Calculated properties

Task: estimate the a symmetry test for polarity (on r2SCAN+U's structure) result for CaMg₃₀TiO₃₂ in P4/mmm, tetragonal.
Answer: ideal switching field 0 MV/cm